Simulation summary

crystal  symmetry  theory  result
H2O3Se  P2_12_12_1, No. 19  r2SCAN+rVV10  elastic constant (C11) 80.8 GPa; elastic constant (C12) 16.1 GPa; elastic constant (C13) 7.3 GPa; elastic constant (C22) 26.8 GPa; elastic constant (C23) 15.0 GPa; elastic constant (C33) 41.2 GPa
NbPtSi  Pnma, No. 62  r2SCAN  elastic constant (C44) 95.5 GPa; elastic constant (C55) 93.3 GPa; elastic constant (C66) 103 GPa
MgSc2HfO6  R3  r2SCAN  elastic constant (C15) -6.0 GPa
Al2Ba3Sn2  Immm, No. 71  r2SCAN  elastic constant (C11) 79.7 GPa; elastic constant (C12) 14.8 GPa; elastic constant (C13) 17.2 GPa; elastic constant (C22) 58.6 GPa; elastic constant (C23) 19.2 GPa; elastic constant (C33) 61.6 GPa
Cu4PtSc5  P4/mmm, No. 123  r2SCAN  elastic constant (C11) 151 GPa; elastic constant (C12) 83.8 GPa; elastic constant (C13) 77.4 GPa; elastic constant (C33) 158 GPa; elastic constant (C44) 51.7 GPa; elastic constant (C66) 53.4 GPa
Ta2Ru  P-3m1  r2SCAN  elastic constant (C11) 391 GPa; elastic constant (C12) 172 GPa; elastic constant (C13) 189 GPa; elastic constant (C33) 372 GPa; elastic constant (C44) 134 GPa; elastic constant (C14) 30.7 GPa
LuNbO6Sr2  P2_1/c, No. 14  r2SCAN  elastic constant (C11) 255 GPa; elastic constant (C12) 115 GPa; elastic constant (C13) 96.9 GPa; elastic constant (C22) 255 GPa; elastic constant (C23) 85.4 GPa; elastic constant (C33) 279 GPa
FeNiTi6  I4/mmm, No. 139  r2SCAN  elastic constant (C11) 201 GPa; elastic constant (C12) 104 GPa; elastic constant (C13) 91.2 GPa; elastic constant (C33) 174 GPa; elastic constant (C44) 71.6 GPa; elastic constant (C66) 79.6 GPa